r2SCAN+rVV10 gives KLiBeF4 [C2/c] a calculated density of 2.02 g cm⁻³ and an E_coh per atom of 4.68 eV per atom.
revPBE gives Ti2TaVSi8 [C222, No. 21] (remark: doubtful: it includes the strain energy of another functional's geometry) an energy of mixing ΔE_mix (reference states: TiVSi4 and TiTaSi4, both in space group F222) of 1.756 meV atom⁻¹.